Computed values

With r2SCAN+rVV10, we obtain for YCl3 (C2/m) a bulk modulus of 13 GPa.